AsHO5Te (P2_1/c) was studied in r²SCAN+rVV10, where its effective hole mass for density of states calculations equals 3.6 m₀, its effective DOS Nv (T = 300 K) equals 1.7e+20 cm⁻³ and its valence-band separation Ev1 − Ev2 equals 0.00 eV.
Within r²SCAN+rVV10, C13H14Cl2N2Pb (P2_1/m) is found to have an effective hole mass for density of states calculations of 8.7 m₀, an effective DOS Nv (T = 300 K) of 6.4e+20 cm⁻³ and a valence-band separation Ev1 − Ev2 of 0.00 eV.
C4H14Br4N2Pd (P2_1/c) was studied in r²SCAN+rVV10, where its effective hole mass for density of states calculations equals 6.6 m₀, its effective DOS Nv (T = 300 K) equals 4.3e+20 cm⁻³ and its valence-band separation Ev1 − Ev2 equals 0.03 eV.
Within r²SCAN+rVV10, GeO4Pt (C2/m) is found to have an effective hole mass for density of states calculations of 5.0 m₀, an effective DOS Nv (T = 300 K) of 2.8e+20 cm⁻³ and a valence-band separation Ev1 − Ev2 of 0.43 eV.
Within r²SCAN+rVV10, Br2NbS2 (P-1) is found to have an effective hole mass for density of states calculations of 5.0 m₀, an effective DOS Nv (T = 300 K) of 2.8e+20 cm⁻³ and a valence-band separation Ev1 − Ev2 of 0.74 eV.